DFT results

Crystal, Symmetry, System, Method, Remark, Highest-frequency Γ mode without LO–TO splitting [cm^-1]
InGa6N7, R3m, -, MACE-MPA-0 (machine-learned potential), without LO-TO splitting, 696
BaTiGe3O9, P-6c2, -, r2SCAN meta-GGA, without LO-TO splitting, 934
AgPt2Sc, "I4/mmm, #139", -, PET-MAD-S 1.6 (machine-learned potential), without LO-TO splitting, 231
GaAlAu2S4, "I-4, #82", -, GGA-PBEsol, without LO-TO splitting, 420
HgCu2GeSe2Te2, "Fmm2, #42", +0.8% biaxial strain parallel to (010), r2SCAN meta-GGA, without LO-TO splitting, 237
Rb2TiI6O18, "R-3, #148", -, r2SCAN meta-GGA, without LO-TO splitting, 849
CaSrNCl, "P-3m1, #164", -, r2SCAN meta-GGA, without LO-TO splitting, 488
AlCr4Mo, "F-43m, #216", -, GGA-PBEsol, without LO-TO splitting, 427
Mn2EuSb2, "P3m1, #156", -, r2SCAN meta-GGA, without LO-TO splitting, 203
ScInCl6, "C2, #5", -, PET-OMat-S+D3(BJ) (machine-learned potential), without LO-TO splitting, 313
YCa2Se3, "P-3m1, #164", -, HSE06 hybrid DFT, without LO-TO splitting, 245
MgP2O6, C2/c, -, r2SCAN meta-GGA, without LO-TO splitting, 1347